Computed values

Ag3NSeO3 (0001) in No. 161 (outermost layer a half layer of Ag, subsurface 3 O, from the bulk band edges) was studied in DFT-r2SCAN, where its surface EA equals 5.1 eV.
A (001)-cut slab of AgNiO2 (about 7 Å thick (on the ordered crystal's own axes), with Na for the outermost Ag) was studied in DFT-r2SCAN (remark: doubtful), where its EA equals 4.2 eV.
Within DFT-r2SCAN, ilmenite-type CdSnO3 (01-12) (outermost layer O, subsurface O and Cd, from the bulk band edges) is found to have a surface EA of 5.0 eV.
wolframite-type MgMoO4 (010) (11.4 Å film) was studied in r2SCAN+D3(BJ)-ATM, where its surface EA equals 4.0 eV.